Calculated properties

rev-vdW-DF2 run on rhombohedral bismuth tin selenide (Bi2SnSe4) (space group R-3m) finished: unit cell volume (hexagonal axes) = 599.1 Å³, number of atoms in the cell = 21, volume per atom = 28.53 Å³
PBE+D3(BJ) run on monoclinic hafnium sulfide (HfS3) (space group P2_1/m) finished: volume of the conventional unit cell (Z = 2) = 158.7 Å³, volume per atom = 19.84 Å³